{"compound": "film of crystalline TaVN2 on a-Al2O3, with 7 interfacial O atoms per nm²", "method": "r2SCAN with HSE06 band edges", "remark": "a learned potential made the glass; doubtful", "E_F − E_v at the interface [eV]": 2.328}